FeRh₆Ir (Fm3̄m) | DFT (r2SCAN) | Fe-site Vzz -0.33 ×10²¹ V/m² | Fe-site field-gradient asymmetry parameter 0.00 | Rh-site Vzz 1.88 ×10²¹ V/m² | Rh-site field-gradient asymmetry parameter 0.48
Y₂Au₃Zn₄Al (P4̄m2) | DFT (r2SCAN) | Y-site Vzz 5.47 ×10²¹ V/m² | Y-site field-gradient asymmetry parameter 0.19 | Al-site Vzz -1.15 ×10²¹ V/m² | Al-site field-gradient asymmetry parameter 0.00 | modulus of the aluminum nuclear quadrupole coupling e²Qq/h 4.06 MHz | highest nuclear quadrupole resonance frequency of aluminum 1.22 MHz